Calculated properties

| Formula | Space group | Theory | N-type doping limit below the conduction-band bottom [eV] |
|---|---|---|---|
| PbTi2O5 | Pmmn | the study of doping limits (r2SCAN, against HSE06's band edges) | 0.51 |
| AgBiP2S6 | P-1 | the study of doping limits (r2SCAN+rVV10, against HSE06's band edges) | 0.33 |